We ran SCAN0 on Cd2Mg2AsSe2I (#1) (remark: doubtful: it includes the strain energy of another functional's geometry) and found that its mixing energy relative to Cd4AsSe2I and Mg4AsSe2I in the I-4 structure is -7.882 meV/atom.
We ran DFT (r2SCAN) on the (010) face of AuAgSr2O4 (#12) (outermost layer AgAuO2, subsurface O, from the bulk band edges) and found that its E_vac − E_VBM is 6.26 eV.